First-principles data

* Li2BaSiSe4 (space group #121): r²SCAN+rVV10 u_rms,∥c(Li, 298 K) 0.187 Å, Li RMS displacement ⊥ c at 298 K 0.142 Å, u_rms,∥c(Ba, 298 K) 0.101 Å, Ba RMS displacement ⊥ c at 298 K 0.107 Å, u_rms,∥c(Si, 298 K) 0.100 Å, Si RMS displacement ⊥ c at 298 K 0.093 Å
* nchwaningite (Mn2SiO3(OH)2·H2O): r²SCAN+U+rVV10 antiferromagnetic transition temperature 10 K, mean-field ordering temperature 67 K, Weiss temperature -83 K, total magnon bandwidth W_mag 7.4 meV, maximum magnon propagation speed 2.2 km s⁻¹
* AlGeS3 (space group R-3): r²SCAN+rVV10 sliding barrier ΔE_slide 1.37 meV/Å²
* CsRb2AlSb2 (space group #72): r²SCAN+rVV10 minimum aluminum–antimony bond distance d_min 2.76 Å, minimum rubidium–antimony bond distance d_min 3.56 Å, shortest Cs–Cs bond length 3.65 Å